Calculated properties

r²SCAN gives Nb4CuSn (space group I422) a lowest zone-center optical phonon frequency (negative if imaginary) of 89.93 cm-1.

PBEsol gives MgHgCdS3 (space group Imm2) a lowest zone-center optical phonon frequency (negative if imaginary) of 34.75 cm-1.

SevenNet-l3i5 (machine-learned potential) gives Ca6SSe3Te2 (space group C2/m) a lowest zone-center optical phonon frequency (negative if imaginary) of 51.97 cm-1.

PBEsol predicts that HfZrB2 (space group P4/mmm) has a lowest zone-center optical phonon frequency (negative if imaginary) of 141.2 cm-1.

r2SCAN+rVV10 gives h-BN (-0.75% uniaxial strain along [1-100]) a lowest zone-center optical phonon frequency (negative if imaginary) of 51.76 cm-1.

SevenNet-l3i5+D3(BJ) (machine-learned potential) predicts that Sc4Se3SCl4 (space group Fmm2) (+2% biaxial strain in the (001) plane) has a lowest zone-center optical phonon frequency (negative if imaginary) of 72.17 cm-1.

CHGNet 0.3.0 (machine-learned potential) predicts that CoNi (space group R-3m) has a lowest zone-center optical phonon frequency (negative if imaginary) of 90.37 cm-1.

r²SCAN gives ordered MgSe0.75Te0.25 (space group Cm) (+1% uniaxial strain along [010]) a lowest zone-center optical phonon frequency (negative if imaginary) of 51.80 cm-1, a one-third of the trace of the high-frequency dielectric tensor of 4.461 and a directionally averaged long-wavelength refractive index of 2.112.

PBEsol predicts that Ca3CuAg2 (space group P4/mmm) has a lowest zone-center optical phonon frequency (negative if imaginary) of 60.95 cm-1, a phonon-limited basal-plane resistivity at 300 K of 11.99 μΩ·cm, a c-axis electron-phonon resistivity at 300 K of 11.56 μΩ·cm, an EPC constant λ of 0.364 and a mean free path of electrons at 300 K of 8.556 nm.

PBEsol predicts that CaGa2Se2Te2 (space group C2) has a lowest zone-center optical phonon frequency (negative if imaginary) of 52.11 cm-1, a one-third of the trace of the high-frequency dielectric tensor of 7.931 and a directionally averaged long-wavelength refractive index of 2.816.

HSE06 predicts that CaP2O6 (space group C2/m) has a lowest zone-center optical phonon frequency (negative if imaginary) of -496.0 cm-1.

HSEsol gives Y2Ag2Ga (space group Cmmm) a lowest zone-center optical phonon frequency (negative if imaginary) of 63.89 cm-1.